Within r2SCAN+rVV10 and r2SCAN, BaThBr6 (Pmma) is found to have a valence-band Fröhlich constant of 6.15 and an average ħω_LO of 20 meV.

Within DFT-r2SCAN, KB3SeO7 (P21/c) is found to have a valence-band Fröhlich constant of 13.0 and an average ħω_LO of 57 meV.

Within DFT-r2SCAN, La3CoWO6S3 (P63/m) is found to have a valence-band Fröhlich constant of 6.27 and an average ħω_LO of 46 meV.

molybdenum sulfide selenide (MoSeS) (P-6m2) was studied in r2SCAN+rVV10 and r2SCAN, where its valence-band Fröhlich constant equals 0.023, its hole polaron binding energy equals 0.88 meV and its hole polaron effective mass equals 0.82 m_0.